Calculations on Cd4As3P5 (space group P2) with AM05 yield a volume of the unit cell of 273.0 Å³, a number of atoms in the cell of 12 and a volume per atom of 22.75 Å³.
Calculations on CuInMo<sub>2</sub>O<sub>8</sub> (space group #15) with r²SCAN yield a volume of the unit cell of 547.7 Å³ and a number of atoms in the cell of 48.
Calculations on Na<sub>4</sub>Ti<sub>2</sub>Ta<sub>2</sub>O<sub>11</sub> (space group #166) with r2SCAN+U yield a volume of the unit cell (hexagonal axes) of 741.0 Å³, a number of formula units Z of 3 and a volume per atom of 13.00 Å³.
With GGA-PBEsol, we obtain for PtGe<sub>2</sub> (space group #58) a volume of the unit cell of 104.7 Å³ and a number of atoms in the cell of 6.